We ran PBEsol on monoclinic ZnAl5 (#10) and found that its reflectance at 589 nm is 90.11 %, its refractive index at 589 nm is 1.380, its extinction coefficient at 589 nm is 7.080, its refractive index at 193 nm is 0.121 and its extinction coefficient at 193 nm is 2.219.
We ran r2SCAN on tetragonal Ni4Rh4Pt (#139) and found that its volume is 12.8 Å³/atom.